| formula | space group | case | theory | Λ_median of heat-carrying phonons [nm] | v_median of heat-carrying phonons [km s⁻¹] | κ-weighted median phonon relaxation time [ps] |
|---|---|---|---|---|---|---|
| mullite-type Mn2LaO5 | - | 300 K | r2SCAN+U | 100 | 3.3 | 22 |
| Ca2ZnAsN | P21/m | at 300 K | DFT (r2SCAN) | 43 | 2.9 | 14 |